DFT results

formula & space group & system & functional & remark & result \\
\hline
β-CuSCN & P6$_3$mc, No. 186 & electron carriers & HSE06 + spin-orbit coupling & - & Seebeck coefficient S at T = 300 K and doping concentration 1e+18 cm⁻³ -622 μV K⁻¹; Seebeck coefficient S at T = 300 K and doping concentration 1e+19 cm⁻³ -425 μV K⁻¹; Seebeck coefficient S at T = 300 K and doping concentration 1e+20 cm⁻³ -240 μV K⁻¹; Seebeck coefficient S at T = 300 K and doping concentration 1e+21 cm⁻³ -84 μV K⁻¹ \\
Li2SrTa2O7 & I4/mmm & electrons & HSE06 + spin-orbit coupling & - & Seebeck coefficient S at T = 300 K and doping concentration 1e+18 cm⁻³ -480 μV K⁻¹; Seebeck coefficient S at T = 300 K and doping concentration 1e+19 cm⁻³ -283 μV K⁻¹; Seebeck coefficient S at T = 300 K and doping concentration 1e+20 cm⁻³ -102 μV K⁻¹; Seebeck coefficient S at T = 300 K and doping concentration 1e+21 cm⁻³ -20 μV K⁻¹ \\
Mg$_3$Nb$_2$O$_8$ & C2/m, No. 12 & holes & HSE06 + spin-orbit coupling & - & Seebeck coefficient S at T = 300 K and doping concentration 1e+18 cm⁻³ 751 μV K⁻¹; Seebeck coefficient S at T = 300 K and doping concentration 1e+19 cm⁻³ 552 μV K⁻¹; Seebeck coefficient S at T = 300 K and doping concentration 1e+20 cm⁻³ 355 μV K⁻¹; Seebeck coefficient S at T = 300 K and doping concentration 1e+21 cm⁻³ 162 μV K⁻¹ \\
C$_2$H$_6$BiN$_9$OS & P-1, No. 2 & electron carriers & r2SCAN + spin-orbit coupling & - & Seebeck coefficient S at T = 300 K and doping concentration 1e+18 cm⁻³ -692 μV K⁻¹; Seebeck coefficient S at T = 300 K and doping concentration 1e+19 cm⁻³ -493 μV K⁻¹; Seebeck coefficient S at T = 300 K and doping concentration 1e+20 cm⁻³ -294 μV K⁻¹; Seebeck coefficient S at T = 300 K and doping concentration 1e+21 cm⁻³ -89 μV K⁻¹ \\
Ca$_4$MgSe$_5$ & R-3m, No. 166 & holes & HSE06 + spin-orbit coupling & - & Seebeck coefficient S at T = 300 K and doping concentration 1e+18 cm⁻³ 460 μV K⁻¹; Seebeck coefficient S at T = 300 K and doping concentration 1e+19 cm⁻³ 271 μV K⁻¹; Seebeck coefficient S at T = 300 K and doping concentration 1e+20 cm⁻³ 116 μV K⁻¹; Seebeck coefficient S at T = 300 K and doping concentration 1e+21 cm⁻³ 33 μV K⁻¹ \\
Ga$_3$AlN$_4$ & P-43m, No. 215 & holes & r2SCAN + spin-orbit coupling & - & Seebeck coefficient S at T = 300 K and doping concentration 1e+18 cm⁻³ 676 μV K⁻¹; Seebeck coefficient S at T = 300 K and doping concentration 1e+19 cm⁻³ 478 μV K⁻¹; Seebeck coefficient S at T = 300 K and doping concentration 1e+20 cm⁻³ 282 μV K⁻¹; Seebeck coefficient S at T = 300 K and doping concentration 1e+21 cm⁻³ 105 μV K⁻¹ \\
Mg$_2$CdSe$_3$ & Cc, No. 9 & electron carriers & r2SCAN + spin-orbit coupling & - & Seebeck coefficient S at T = 300 K and doping concentration 1e+18 cm⁻³ -287 μV K⁻¹; Seebeck coefficient S at T = 300 K and doping concentration 1e+19 cm⁻³ -116 μV K⁻¹; Seebeck coefficient S at T = 300 K and doping concentration 1e+20 cm⁻³ -30 μV K⁻¹ \\
Hf$_2$TiPt$_4$Sb$_4$ & I-42m, No. 121 & holes & r2SCAN + spin-orbit coupling & The undoped crystal's own electrons and holes change the coefficient by 10 μV/K or more up to 10¹⁸ per cm³ at 900 K, and the second set's often at heavier doping and lower temperature too. Those values hang on the gap, and on giving electrons and holes the same relaxation time. HSE06 gives these bands a gap of 1.19 eV & Seebeck coefficient S at T = 300 K and doping concentration 1e+18 cm⁻³ 568 μV K⁻¹; Seebeck coefficient S at T = 300 K and doping concentration 1e+19 cm⁻³ 370 μV K⁻¹; Seebeck coefficient S at T = 300 K and doping concentration 1e+20 cm⁻³ 181 μV K⁻¹; Seebeck coefficient S at T = 300 K and doping concentration 1e+21 cm⁻³ 53 μV K⁻¹ \\
SmOF & R-3m & electrons & HSE & - & Seebeck coefficient S at T = 300 K and doping concentration 1e+18 cm⁻³ -650 μV K⁻¹; Seebeck coefficient S at T = 300 K and doping concentration 1e+19 cm⁻³ -452 μV K⁻¹; Seebeck coefficient S at T = 300 K and doping concentration 1e+20 cm⁻³ -254 μV K⁻¹; Seebeck coefficient S at T = 300 K and doping concentration 1e+21 cm⁻³ -70 μV K⁻¹ \\
MgHg$_2$Te$_3$ & Cc, No. 9 & electron carriers & r2SCAN + spin-orbit coupling & The undoped crystal's own electrons and holes change the coefficient by 10 μV/K or more up to 10¹⁸ per cm³ at 900 K, and the second set's often at heavier doping and lower temperature too. Those values hang on the gap, and on giving electrons and holes the same relaxation time. r2SCAN usually makes a gap too narrow. HSE06 gives these bands a gap of 0.77 eV & Seebeck coefficient S at T = 300 K and doping concentration 1e+18 cm⁻³ -157 μV K⁻¹; Seebeck coefficient S at T = 300 K and doping concentration 1e+19 cm⁻³ -52 μV K⁻¹ \\
6H-Ba$_3$SrTa$_2$O$_9$ & - & electron carriers & r2SCAN + spin-orbit coupling & - & Seebeck coefficient S at T = 300 K and doping concentration 1e+18 cm⁻³ -540 μV K⁻¹; Seebeck coefficient S at T = 300 K and doping concentration 1e+19 cm⁻³ -344 μV K⁻¹; Seebeck coefficient S at T = 300 K and doping concentration 1e+20 cm⁻³ -165 μV K⁻¹; Seebeck coefficient S at T = 300 K and doping concentration 1e+21 cm⁻³ -96 μV K⁻¹ \\
alpha-Hf2O(PO4)2 & C2/m & electrons & r2SCAN + spin-orbit coupling & - & Seebeck coefficient S at T = 300 K and doping concentration 1e+18 cm⁻³ -641 μV K⁻¹; Seebeck coefficient S at T = 300 K and doping concentration 1e+19 cm⁻³ -442 μV K⁻¹; Seebeck coefficient S at T = 300 K and doping concentration 1e+20 cm⁻³ -245 μV K⁻¹; Seebeck coefficient S at T = 300 K and doping concentration 1e+21 cm⁻³ -59 μV K⁻¹ \\